{"compound": "SrGa2Te4", "space_group": "Cccm", "system": "holes", "method": "r2SCAN + SOC", "remark": "The undoped crystal's own electrons and holes change the coefficient by 10 μV/K or more up to 10¹⁸ per cm³ at 600 K and up to 10¹⁹ at 900 K, and the second set's often at heavier doping and lower temperature too. Those values, of which some even have their sign reversed, hang on the gap, and on giving electrons and holes the same relaxation time. r2SCAN usually makes a gap too narrow. HSE06 gives these bands a gap of 0.85 eV", "highest power factor normalised by the relaxation time at 300 K [×10¹⁰ W/(m K² s)]": 6.9, "highest power factor normalised by the relaxation time at 600 K [×10¹⁰ W/(m K² s)]": 20, "highest power factor normalised by the relaxation time at 900 K [×10¹⁰ W/(m K² s)]": 32}